First-principles data

Boltzmann equation in PET-MAD, on a structure that the potential relaxed and DFT didn't predicts that rhombohedral LiCu<sub>3</sub>Ge<sub>2</sub>O<sub>6</sub> [R-3c, No. 167] (temperature: 300) has an off-diagonal share of the lattice thermal conductivity at room temperature in an MLIP-based BTE calculation of 3.00 %, a 4-phonon scattering normalised by total scattering for heat-transporting modes at room temperature (phonon Boltzmann equation, MLFF) of 9.9 %, a phonon mean free path at which the normalized cumulative κ<sub>L</sub> reaches 0.5 (BTE with an MLFF, T = 300 K) of 73.1 nm, a lattice thermal conductivity κ<sub>a</sub> at room temperature (Boltzmann transport, ML potential) of 13.46 W m-1 K-1 and a BTE-calculated LTC along the b axis at room temperature using a machine-learning force field (MLFF) of 13.46 W m-1 K-1.